Task: estimate the r²SCAN + spin-orbit coupling result for negative charge carriers (e⁻) in SnAg₃P₇ in P2₁/m (remark: The undoped crystal's own electrons and holes change the coefficient by 10 μV/K or more up to 10¹⁹ per cm³ at 900 K, and the second set's often at heavier doping and lower temperature too. Those values hang on the gap, and on giving electrons and holes the same relaxation time. r2SCAN usually makes a gap too narrow. HSE06 gives these bands a gap of 1.09 eV).
Answer: 900 K Seebeck coefficient when doped to 1e+18 carriers per cubic centimeter -206 uV/K, 900 K Seebeck coefficient when doped to 1e+19 carriers per cubic centimeter -413 uV/K, 900 K Seebeck coefficient when doped to 1e+20 carriers per cubic centimeter -253 uV/K and 900 K Seebeck coefficient when doped to 1e+21 carriers per cubic centimeter -95 uV/K

Q: What does r²SCAN + spin-orbit coupling give for holes in Ag2S3 in Fdd2 (remark: The undoped crystal's own electrons and holes change the coefficient by 10 μV/K or more up to 10¹⁸ per cm³ at 900 K, and the second set's often at heavier doping and lower temperature too. Those values hang on the gap, and on giving electrons and holes the same relaxation time. r2SCAN usually makes a gap too narrow. HSE06 gives these bands a gap of 1.71 eV)?
A: The 900 K Seebeck coefficient when doped to 1e+18 carriers per cubic centimeter is 527 uV/K, the 900 K Seebeck coefficient when doped to 1e+19 carriers per cubic centimeter is 381 uV/K, the 900 K Seebeck coefficient when doped to 1e+20 carriers per cubic centimeter is 195 uV/K and the 900 K Seebeck coefficient when doped to 1e+21 carriers per cubic centimeter is 62 uV/K.

Task: estimate the r²SCAN + spin-orbit coupling result for negative charge carriers (e⁻) in double perovskite NbScBa₂O₆.
Answer: 900 K Seebeck coefficient when doped to 1e+18 carriers per cubic centimeter -768 uV/K, 900 K Seebeck coefficient when doped to 1e+19 carriers per cubic centimeter -570 uV/K, 900 K Seebeck coefficient when doped to 1e+20 carriers per cubic centimeter -372 uV/K and 900 K Seebeck coefficient when doped to 1e+21 carriers per cubic centimeter -179 uV/K

Q: What does r²SCAN + spin-orbit coupling give for holes in Ga₂BaSe₂S₂ in Cccm?
A: The 900 K Seebeck coefficient when doped to 1e+18 carriers per cubic centimeter is 674 uV/K, the 900 K Seebeck coefficient when doped to 1e+19 carriers per cubic centimeter is 476 uV/K, the 900 K Seebeck coefficient when doped to 1e+20 carriers per cubic centimeter is 281 uV/K and the 900 K Seebeck coefficient when doped to 1e+21 carriers per cubic centimeter is 110 uV/K.

Q: What does HSE06 + spin-orbit coupling give for negative charge carriers (e⁻) in tiemannite (mercury selenide)?
A: The 900 K Seebeck coefficient when doped to 1e+18 carriers per cubic centimeter is -57 uV/K and the 900 K Seebeck coefficient when doped to 1e+19 carriers per cubic centimeter is -80 uV/K.

Task: estimate the r²SCAN + spin-orbit coupling result for holes in chalcopyrite copper aluminum disulfide.
Answer: 900 K Seebeck coefficient when doped to 1e+18 carriers per cubic centimeter 809 uV/K, 900 K Seebeck coefficient when doped to 1e+19 carriers per cubic centimeter 610 uV/K, 900 K Seebeck coefficient when doped to 1e+20 carriers per cubic centimeter 414 uV/K and 900 K Seebeck coefficient when doped to 1e+21 carriers per cubic centimeter 232 uV/K

Task: estimate the r²SCAN + spin-orbit coupling result for holes in Sc₇CoBr₁₂ in R-3 (remark: The undoped crystal's own electrons and holes change the coefficient by 10 μV/K or more up to 10¹⁹ per cm³ at 300 K, up to 10²¹ at 600 K and up to 10²¹ at 900 K, and the second set's often at heavier doping and lower temperature too. Those values hang on the gap, and on giving electrons and holes the same relaxation time. r2SCAN usually makes a gap too narrow. HSE06 gives these bands a gap of 0.64 eV).
Answer: 900 K Seebeck coefficient when doped to 1e+18 carriers per cubic centimeter 129 uV/K, 900 K Seebeck coefficient when doped to 1e+19 carriers per cubic centimeter 129 uV/K, 900 K Seebeck coefficient when doped to 1e+20 carriers per cubic centimeter 133 uV/K and 900 K Seebeck coefficient when doped to 1e+21 carriers per cubic centimeter 139 uV/K

Q: What does HSE06 + spin-orbit coupling give for electrons in Ga2GeO4 in Ama2?
A: The 900 K Seebeck coefficient when doped to 1e+18 carriers per cubic centimeter is -798 uV/K, the 900 K Seebeck coefficient when doped to 1e+19 carriers per cubic centimeter is -600 uV/K, the 900 K Seebeck coefficient when doped to 1e+20 carriers per cubic centimeter is -403 uV/K and the 900 K Seebeck coefficient when doped to 1e+21 carriers per cubic centimeter is -212 uV/K.

Task: estimate the r²SCAN + spin-orbit coupling result for holes in PtRb₂Te₂ in Immm (remark: The undoped crystal's own electrons and holes change the coefficient by 10 μV/K or more up to 10¹⁹ per cm³ at 900 K, and the second set's often at heavier doping and lower temperature too. Those values hang on the gap, and on giving electrons and holes the same relaxation time. r2SCAN usually makes a gap too narrow. HSE06 gives these bands a gap of 1.57 eV).
Answer: 900 K Seebeck coefficient when doped to 1e+18 carriers per cubic centimeter 176 uV/K, 900 K Seebeck coefficient when doped to 1e+19 carriers per cubic centimeter 594 uV/K, 900 K Seebeck coefficient when doped to 1e+20 carriers per cubic centimeter 410 uV/K and 900 K Seebeck coefficient when doped to 1e+21 carriers per cubic centimeter 212 uV/K

Task: estimate the r²SCAN + spin-orbit coupling result for holes in InCuSrS₃ in P2₁/m (remark: The undoped crystal's own electrons and holes change the coefficient by 10 μV/K or more up to 10¹⁸ per cm³ at 900 K, and the second set's often at heavier doping and lower temperature too. Those values hang on the gap, and on giving electrons and holes the same relaxation time. r2SCAN usually makes a gap too narrow. HSE06 gives these bands a gap of 1.67 eV).
Answer: 900 K Seebeck coefficient when doped to 1e+18 carriers per cubic centimeter 370 uV/K, 900 K Seebeck coefficient when doped to 1e+19 carriers per cubic centimeter 493 uV/K, 900 K Seebeck coefficient when doped to 1e+20 carriers per cubic centimeter 299 uV/K and 900 K Seebeck coefficient when doped to 1e+21 carriers per cubic centimeter 87 uV/K

Task: estimate the r²SCAN + spin-orbit coupling result for negative charge carriers (e⁻) in SnHgSe in P3m1 (remark: The undoped crystal's own electrons and holes change the coefficient by 10 μV/K or more up to 10²⁰ per cm³ at 300 K, up to 10²¹ at 600 K and up to 10²¹ at 900 K, and the second set's often at heavier doping and lower temperature too. Those values hang on the overlap, and on giving electrons and holes the same relaxation time. r2SCAN can close a real gap. HSE06 gives these bands no gap).
Answer: 900 K Seebeck coefficient when doped to 1e+18 carriers per cubic centimeter -33 uV/K, 900 K Seebeck coefficient when doped to 1e+19 carriers per cubic centimeter -34 uV/K, 900 K Seebeck coefficient when doped to 1e+20 carriers per cubic centimeter -42 uV/K and 900 K Seebeck coefficient when doped to 1e+21 carriers per cubic centimeter -75 uV/K

Task: estimate the r²SCAN + spin-orbit coupling result for holes in BeLiAs in P4/nmm.
Answer: 900 K Seebeck coefficient when doped to 1e+18 carriers per cubic centimeter 671 uV/K, 900 K Seebeck coefficient when doped to 1e+19 carriers per cubic centimeter 473 uV/K, 900 K Seebeck coefficient when doped to 1e+20 carriers per cubic centimeter 279 uV/K and 900 K Seebeck coefficient when doped to 1e+21 carriers per cubic centimeter 109 uV/K

Task: estimate the r²SCAN + spin-orbit coupling result for holes in La₂O₄ in C2/m.
Answer: 900 K Seebeck coefficient when doped to 1e+18 carriers per cubic centimeter 848 uV/K, 900 K Seebeck coefficient when doped to 1e+19 carriers per cubic centimeter 650 uV/K, 900 K Seebeck coefficient when doped to 1e+20 carriers per cubic centimeter 452 uV/K and 900 K Seebeck coefficient when doped to 1e+21 carriers per cubic centimeter 257 uV/K

Q: What does r²SCAN + spin-orbit coupling give for electrons in BeS in P63mc?
A: The 900 K Seebeck coefficient when doped to 1e+18 carriers per cubic centimeter is -625 uV/K, the 900 K Seebeck coefficient when doped to 1e+19 carriers per cubic centimeter is -427 uV/K, the 900 K Seebeck coefficient when doped to 1e+20 carriers per cubic centimeter is -232 uV/K and the 900 K Seebeck coefficient when doped to 1e+21 carriers per cubic centimeter is -77 uV/K.

Task: estimate the r²SCAN + spin-orbit coupling result for holes in indium fluoride (InF₃) in R-3c (remark: The holes are so heavy that they may hop rather than move in bands, which the calculation assumes).
Answer: 900 K Seebeck coefficient when doped to 1e+18 carriers per cubic centimeter 947 uV/K, 900 K Seebeck coefficient when doped to 1e+19 carriers per cubic centimeter 749 uV/K, 900 K Seebeck coefficient when doped to 1e+20 carriers per cubic centimeter 550 uV/K and 900 K Seebeck coefficient when doped to 1e+21 carriers per cubic centimeter 353 uV/K

Q: What does HSE06 + spin-orbit coupling give for holes in Bi₁₀O₂₄Se₃ in C2 (remark: The holes are so heavy that they may hop rather than move in bands, which the calculation assumes)?
A: The 900 K Seebeck coefficient when doped to 1e+18 carriers per cubic centimeter is 798 uV/K, the 900 K Seebeck coefficient when doped to 1e+19 carriers per cubic centimeter is 600 uV/K, the 900 K Seebeck coefficient when doped to 1e+20 carriers per cubic centimeter is 401 uV/K and the 900 K Seebeck coefficient when doped to 1e+21 carriers per cubic centimeter is 203 uV/K.

Q: What does r²SCAN + spin-orbit coupling give for negative charge carriers (e⁻) in wurtzite-stannite copper cadmium germanium sulfide (remark: The undoped crystal's own electrons and holes change the coefficient by 10 μV/K or more up to 10¹⁸ per cm³ at 900 K, and the second set's often at heavier doping and lower temperature too. Those values hang on the gap, and on giving electrons and holes the same relaxation time. r2SCAN usually makes a gap too narrow. HSE06 gives these bands a gap of 1.67 eV)?
A: The 900 K Seebeck coefficient when doped to 1e+18 carriers per cubic centimeter is -391 uV/K, the 900 K Seebeck coefficient when doped to 1e+19 carriers per cubic centimeter is -227 uV/K and the 900 K Seebeck coefficient when doped to 1e+20 carriers per cubic centimeter is -95 uV/K.

Q: What does r²SCAN + spin-orbit coupling give for holes in In₂TeSe₄ in I4/m?
A: The 900 K Seebeck coefficient when doped to 1e+18 carriers per cubic centimeter is 820 uV/K, the 900 K Seebeck coefficient when doped to 1e+19 carriers per cubic centimeter is 624 uV/K, the 900 K Seebeck coefficient when doped to 1e+20 carriers per cubic centimeter is 425 uV/K and the 900 K Seebeck coefficient when doped to 1e+21 carriers per cubic centimeter is 225 uV/K.

Q: What does r²SCAN + spin-orbit coupling give for negative charge carriers (e⁻) in bismuth oxide (Bi₂O₃) in P2₁/c?
A: The 900 K Seebeck coefficient when doped to 1e+18 carriers per cubic centimeter is -739 uV/K, the 900 K Seebeck coefficient when doped to 1e+19 carriers per cubic centimeter is -541 uV/K, the 900 K Seebeck coefficient when doped to 1e+20 carriers per cubic centimeter is -343 uV/K and the 900 K Seebeck coefficient when doped to 1e+21 carriers per cubic centimeter is -145 uV/K.

Task: estimate the HSE06 + spin-orbit coupling result for holes in Ga₂Cu₂Te₃Se in C2.
Answer: 900 K Seebeck coefficient when doped to 1e+18 carriers per cubic centimeter 612 uV/K, 900 K Seebeck coefficient when doped to 1e+19 carriers per cubic centimeter 416 uV/K, 900 K Seebeck coefficient when doped to 1e+20 carriers per cubic centimeter 230 uV/K and 900 K Seebeck coefficient when doped to 1e+21 carriers per cubic centimeter 97 uV/K

Task: estimate the r²SCAN + spin-orbit coupling result for electrons in Ca2GaAlO5 in Ima2.
Answer: 900 K Seebeck coefficient when doped to 1e+18 carriers per cubic centimeter -538 uV/K, 900 K Seebeck coefficient when doped to 1e+19 carriers per cubic centimeter -342 uV/K and 900 K Seebeck coefficient when doped to 1e+20 carriers per cubic centimeter -160 uV/K

Task: estimate the HSE06 + spin-orbit coupling result for negative charge carriers (e⁻) in In₇GeIrO₈ in F-43m.
Answer: 900 K Seebeck coefficient when doped to 1e+18 carriers per cubic centimeter -409 uV/K, 900 K Seebeck coefficient when doped to 1e+19 carriers per cubic centimeter -220 uV/K and 900 K Seebeck coefficient when doped to 1e+20 carriers per cubic centimeter -79 uV/K

Task: estimate the r²SCAN + spin-orbit coupling result for holes in ScCuSrSe₃ in P2₁/m (remark: The undoped crystal's own electrons and holes change the coefficient by 10 μV/K or more up to 10¹⁸ per cm³ at 600 K and up to 10¹⁹ at 900 K, and the second set's often at heavier doping and lower temperature too. Those values, of which some even have their sign reversed, hang on the gap, and on giving electrons and holes the same relaxation time. r2SCAN usually makes a gap too narrow. HSE06 gives these bands a gap of 1.27 eV).
Answer: 900 K Seebeck coefficient when doped to 1e+18 carriers per cubic centimeter -69 uV/K, 900 K Seebeck coefficient when doped to 1e+19 carriers per cubic centimeter 278 uV/K, 900 K Seebeck coefficient when doped to 1e+20 carriers per cubic centimeter 276 uV/K and 900 K Seebeck coefficient when doped to 1e+21 carriers per cubic centimeter 87 uV/K

Q: What does r²SCAN + spin-orbit coupling give for holes in CoTaSi in Pnma (remark: The undoped crystal's own electrons and holes change the coefficient by 10 μV/K or more up to 10²¹ per cm³ at 300 K, up to 10²¹ at 600 K and up to 10²¹ at 900 K, and the second set's often at heavier doping and lower temperature too. Those values, of which some even have their sign reversed, hang on the overlap, and on giving electrons and holes the same relaxation time. HSE06 gives these bands no gap)?
A: The 900 K Seebeck coefficient when doped to 1e+18 carriers per cubic centimeter is -8 uV/K, the 900 K Seebeck coefficient when doped to 1e+19 carriers per cubic centimeter is -8 uV/K, the 900 K Seebeck coefficient when doped to 1e+20 carriers per cubic centimeter is -7 uV/K and the 900 K Seebeck coefficient when doped to 1e+21 carriers per cubic centimeter is 7 uV/K.

Task: estimate the HSE06 + spin-orbit coupling result for negative charge carriers (e⁻) in barium antimonate (BaSb₂O₆) in P-31m.
Answer: 900 K Seebeck coefficient when doped to 1e+18 carriers per cubic centimeter -531 uV/K, 900 K Seebeck coefficient when doped to 1e+19 carriers per cubic centimeter -335 uV/K and 900 K Seebeck coefficient when doped to 1e+20 carriers per cubic centimeter -154 uV/K

Task: estimate the r²SCAN + spin-orbit coupling result for holes in PbAgLa in P6₃mc (remark: The undoped crystal's own electrons and holes change the coefficient by 10 μV/K or more up to 10²⁰ per cm³ at 300 K, up to 10²⁰ at 600 K and up to 10²⁰ at 900 K, and the second set's often at heavier doping and lower temperature too. Those values, of which some even have their sign reversed, hang on the overlap, and on giving electrons and holes the same relaxation time. r2SCAN can close a real gap).
Answer: 900 K Seebeck coefficient when doped to 1e+18 carriers per cubic centimeter -36 uV/K, 900 K Seebeck coefficient when doped to 1e+19 carriers per cubic centimeter -34 uV/K, 900 K Seebeck coefficient when doped to 1e+20 carriers per cubic centimeter -15 uV/K and 900 K Seebeck coefficient when doped to 1e+21 carriers per cubic centimeter 69 uV/K

Q: What does HSE06 + spin-orbit coupling give for negative charge carriers (e⁻) in Ag₃Ca₂AsO₆ in C2/m?
A: The 900 K Seebeck coefficient when doped to 1e+18 carriers per cubic centimeter is -557 uV/K, the 900 K Seebeck coefficient when doped to 1e+19 carriers per cubic centimeter is -360 uV/K and the 900 K Seebeck coefficient when doped to 1e+20 carriers per cubic centimeter is -176 uV/K.

Task: estimate the HSE06 + spin-orbit coupling result for negative charge carriers (e⁻) in ordered GaSb₀.₇₅As₀.₂₅ in P-43m.
Answer: 900 K Seebeck coefficient when doped to 1e+18 carriers per cubic centimeter -85 uV/K, 900 K Seebeck coefficient when doped to 1e+19 carriers per cubic centimeter -181 uV/K and 900 K Seebeck coefficient when doped to 1e+20 carriers per cubic centimeter -94 uV/K

Task: estimate the HSE06 + spin-orbit coupling result for holes in TiPb₄O₆ in Cc.
Answer: 900 K Seebeck coefficient when doped to 1e+18 carriers per cubic centimeter 749 uV/K, 900 K Seebeck coefficient when doped to 1e+19 carriers per cubic centimeter 550 uV/K, 900 K Seebeck coefficient when doped to 1e+20 carriers per cubic centimeter 352 uV/K and 900 K Seebeck coefficient when doped to 1e+21 carriers per cubic centimeter 152 uV/K

Task: estimate the HSE06 + spin-orbit coupling result for holes in ordered AlAs₀.₅P₀.₅ in P-4m2.
Answer: 900 K Seebeck coefficient when doped to 1e+18 carriers per cubic centimeter 706 uV/K, 900 K Seebeck coefficient when doped to 1e+19 carriers per cubic centimeter 508 uV/K, 900 K Seebeck coefficient when doped to 1e+20 carriers per cubic centimeter 314 uV/K and 900 K Seebeck coefficient when doped to 1e+21 carriers per cubic centimeter 146 uV/K

Q: What does HSE06 + spin-orbit coupling give for electrons in AgTaWO6 in R3?
A: The 900 K Seebeck coefficient when doped to 1e+18 carriers per cubic centimeter is -774 uV/K, the 900 K Seebeck coefficient when doped to 1e+19 carriers per cubic centimeter is -576 uV/K, the 900 K Seebeck coefficient when doped to 1e+20 carriers per cubic centimeter is -378 uV/K and the 900 K Seebeck coefficient when doped to 1e+21 carriers per cubic centimeter is -185 uV/K.

Task: estimate the HSE06 + spin-orbit coupling result for negative charge carriers (e⁻) in Ru₃Nb₂Ge₂ in R3m.
Answer: 900 K Seebeck coefficient when doped to 1e+18 carriers per cubic centimeter -262 uV/K, 900 K Seebeck coefficient when doped to 1e+19 carriers per cubic centimeter -375 uV/K, 900 K Seebeck coefficient when doped to 1e+20 carriers per cubic centimeter -204 uV/K and 900 K Seebeck coefficient when doped to 1e+21 carriers per cubic centimeter -66 uV/K